crystal  space group  case  functional  remark  result
NbFe2  Fd-3m  -  r2SCAN  -  DOS within ~0.4 eV of EF 0.978 states/eV per atom; spin polarization near EF 33.82 %; maximum local spin moment 2.510 μ_B
La3NPSb  P2_1/m  -  SevenNet-l3i5 (machine-learned potential)  -  average volume per atom 30.8 Å3/atom
Hf3Pd12Au  P4/mmm  -  r2SCAN  -  reflectance (λ = 450 nm) 62 %; reflectance (λ = 550 nm) 61 %; reflectance (λ = 633 nm) 55 %; reflectance (λ = 650 nm) 53 %
BeAl2O4  Pnma  -  r2SCAN  -  −ΔE_rxn with solid Ni 0.00 eV per Ni atom; first-step nickel uptake by weight of starting material 0.0 %
Cd2SnZn2Te5  Cm  Cm chemical order, 53% hetero-pairs  PBEsol  -  mass density 5.705 g/cm^3; mean distance to the closest neighbouring atom 2.707 angstrom; a-axis lattice constant 7.576 angstrom; unit-cell parameter b 23.08 angstrom; length of lattice vector c 7.935 angstrom; conventional-cell β 111.0 deg
Mg6GeO8  Fm-3m  -  GW (G0W0 from r2SCAN)  -  calculated Eg^dir 7.56 eV; quasiparticle renormalization factor Z at the VBM 0.81; quasiparticle weight at the conduction band minimum 0.86; bandgap calculated with spin–orbit coupling (SOC) 7.54 eV; calculated minimum direct band gap with spin-orbit coupling 7.54 eV
ordered Na0.5Li0.5RaAgAs2  C222  -  r2SCAN  -  formation enthalpy -0.72 eV per atom
Rb3PaPu2Te6  C2/m  -  r2SCAN+rVV10  -  magnetic polarization J 0.30 T; P(EF) 100 %
ordered Ta1.5Nb0.5O5  Pm  -  BLYP  -  mh* (harmonic average over directions) 5.138 m_0; ΔH_mix relative to Ta2O5 (Pbam) and Nb2O5 (Pbam) 0.751 meV per atom
ordered Ba0.5Sr0.5As  P-62m  -  HSE06+SOC  -  equilibrium electron-hole pair density of the undoped crystal at 600 K 1.4e+16 cm^-3; equilibrium electron-hole pair density of the undoped crystal at 900 K 5.1e+17 cm^-3
Co2RuIr9  P4/mmm  -  r2SCAN  -  nearest-neighbour bond length d(Co–Ir) 2.65 angstrom; Ir–Ir nearest-neighbor distance 2.68 angstrom; nearest-neighbour bond length d(Ru–Ir) 2.69 angstrom
MgMnWO6  P4_2nm  -  r2SCAN+U  -  calculated Eg^dir 1.38 eV; bandgap calculated with spin–orbit coupling (SOC) 1.38 eV
Cs2TeCl4Br2  I4/mmm  -  v2-sregTM  -  effective mass of electrons 0.64 m_0
Mo3Cr2MnB4 (010) surface  Amm2  terminated by half a plane of B over MoMnB2  r2SCAN  -  electron work function 5.13 eV
Hf6FeSe2  P-62m  -  r2SCAN  -  11 component of the elastic stiffness tensor in Voigt notation 222 GPa; 12 component of the elastic stiffness tensor in Voigt notation 95.1 GPa; 13 component of the elastic stiffness tensor in Voigt notation 92.0 GPa; 33 component of the elastic stiffness tensor in Voigt notation 225 GPa; 44 component of the elastic stiffness tensor in Voigt notation 95.6 GPa
TaRu  Cmmm  -  r2SCAN  -  density of states at the Fermi level with spin-orbit coupling 0.80 per eV per atom; spin-orbit-corrected cohesive energy E_coh 7.19 eV per atom
ordered MoTe1.5Se0.5  P3m1  electrons in the conduction band  r2SCAN+SOC  The undoped crystal's own electrons and holes change the coefficient by 10 μV/K or more up to 10¹⁸ per cm³ at 600 K and up to 10¹⁹ at 900 K, and the second set's often at heavier doping and lower temperature too. Those values hang on the gap, and on giving electrons and holes the same relaxation time. r2SCAN usually makes a gap too narrow. HSE06 gives these bands a gap of 0.95 eV  Seebeck coefficient at 300 K and a carrier concentration of 1e+18 cm⁻³ -549 μV K⁻¹; Seebeck coefficient at 300 K and a carrier concentration of 1e+19 cm⁻³ -352 μV K⁻¹; Seebeck coefficient at 300 K and a carrier concentration of 1e+20 cm⁻³ -173 μV K⁻¹; Seebeck coefficient at 300 K and a carrier concentration of 1e+21 cm⁻³ -68 μV K⁻¹
Na3Bi2SbS6  C2/m  -  HSE06  -  calculated Eg^dir 1.98 eV; bandgap calculated with spin–orbit coupling (SOC) 1.23 eV; calculated minimum direct band gap with spin-orbit coupling 1.55 eV
W2Nb4C5Si  P3m1  -  HSE06  -  calculated energy gap 0.00 eV
Zr2Al3  Fdd2  -3% (001) biaxial strain  r2SCAN  -  reflectance R at λ = 589 nm 50.53 %; 589 nm refractive index 3.522; 589 nm extinction coefficient 2.834; 193 nm refractive index 1.747; 193 nm extinction coefficient 2.692
SbO2  R32  -  r2SCAN+rVV10  -  current spin polarization P (majority minus minority) 0.00 %; √⟨v_F²⟩ 4.37 10⁵ m/s; ωp,min over all directions 1.98 eV; ρλ product 56.5 10⁻¹⁶ Ω m²; ρλ along the best axis 54.5 10⁻¹⁶ Ω m²; ρλ along the worst axis 61.1 10⁻¹⁶ Ω m²
V5Fe4P4  I4/m  -  r2SCAN  -  average Bader charge of V 0.99 e; average Bader charge of Fe 0.19 e; average Bader charge of P -1.43 e
pilsenite (Bi4Te3)  R-3m  electrons  r2SCAN+SOC  The undoped crystal's own electrons and holes change the coefficient by 10 μV/K or more up to 10¹⁹ per cm³ at 300 K, up to 10²⁰ at 600 K and up to 10²⁰ at 900 K, and the second set's often at heavier doping and lower temperature too. Those values hang on the overlap, and on giving electrons and holes the same relaxation time. r2SCAN can close a real gap  Seebeck coefficient at 300 K and a carrier concentration of 1e+18 cm⁻³ -93 μV K⁻¹; Seebeck coefficient at 300 K and a carrier concentration of 1e+20 cm⁻³ -94 μV K⁻¹; Seebeck coefficient at 300 K and a carrier concentration of 1e+21 cm⁻³ -34 μV K⁻¹
Ba12Cl5F19  P-62m  -  r2SCAN  signs depend on the cell's orientation  e11 component of the piezoelectric stress tensor 0.08 C/m²